Simulation summary

MACE-MPA-0 (machine-learned potential) gives Ag2In [R-3m] a cell volume V (hexagonal axes, Z = 3) of 181.5 Å³.

PET-MAD-S 1.6+D3(BJ) (machine-learned potential) predicts that WSSe [Cm, #8] has a volume of the conventional unit cell (Z = 8) of 465.0 Å³.

r2SCAN predicts that Gd2VO2Se2 [R-3m] has a unit cell volume (hexagonal axes, 21 atoms) of 384.1 Å³.

PBEsol gives Hf2ZrCN2 [I4mm, #107] a volume of the unit cell of 141.5 Å³, a number of atoms in the cell of 12 and a volume per atom of 11.79 Å³.

r2SCAN gives HfZr2As3 [Immm] a cell volume (12 atoms) of 241.6 Å³ and a volume per atom of 20.13 Å³.

rev-vdW-DF2 gives PtMoS4 [P-6m2, #187] a cell volume of 111.7 Å³ and a number of atoms in the cell of 6.

r²SCAN+rVV10 gives Na2SnAs2 [I-42d, #122] a unit-cell volume (Z = 4) of 530.0 Å³ and a volume per atom of 26.50 Å³.

r²SCAN+rVV10 gives RuIr2NiAl4 [P4mm, #99] a unit cell volume (Z = 1) of 103.0 Å³.

r2SCAN gives CuMoF6 [R-3] a unit-cell volume (hexagonal axes) of 305.6 Å³, a number of atoms in the cell of 24 and a volume per atom of 12.73 Å³.

r²SCAN+D4 gives simple cubic Sb a unit cell volume (1 atom) of 28.97 Å³.

r2SCAN gives Ca2GaGe [Amm2, #38] a unit cell volume (Z = 2) of 202.8 Å³.

LDA gives TiAl5 [Amm2, #38] a unit cell volume (12 atoms) of 187.7 Å³ and a volume per atom of 15.64 Å³.

PET-OMat-S (machine-learned potential) gives ScAgGa [Imm2, #44] a unit cell volume (Z = 4) of 227.0 Å³.

PET-MAD-S 1.6 (machine-learned potential) gives TiWO4 [I-4m2] a unit cell volume of 133.3 Å³ and a number of atoms in the cell of 12.

PET-OMat-S (machine-learned potential) gives TaGe2 [Fmmm, #69] a cell volume (12 atoms) of 198.2 Å³ and a volume per atom of 16.52 Å³.

PBEsol gives PtPN [P2_13, #198] a cell volume (Z = 4) of 145.1 Å³.

PET-OMat-S (machine-learned potential) gives FeAl [Imma] a conventional cell volume (8 atoms) of 99.91 Å³.

PBE gives Pt2GeSi [Pmc2_1, #26] a unit cell volume of 129.3 Å³, a number of formula units Z of 2 and a volume per atom of 16.16 Å³.

PBEsol gives RuAg [Cmmm] a unit cell volume of 60.58 Å³ and a number of formula units Z of 2.

PBEsol predicts that ordered BaS0.8Se0.2 [C2/m, #12] has a unit cell volume (20 atoms) of 647.6 Å³ and a volume per atom of 32.38 Å³.

GAM gives Sr2RhAuN [P4/mmm] a volume of the conventional unit cell (5 atoms) of 117.8 Å³.

PBEsol predicts that AgGaTeSe [Pm, #6] has a volume of the unit cell of 177.5 Å³ and a number of formula units Z of 2.

r²SCAN+rVV10 gives LiCeBr5 [C2/c, #15] a conventional cell volume of 947.0 Å³, a number of formula units Z of 4 and a volume per atom of 33.82 Å³.

r²SCAN+U predicts that Zn3Fe3O8 [R-3m, #166] has a volume of the unit cell (hexagonal axes, Z = 3) of 445.2 Å³.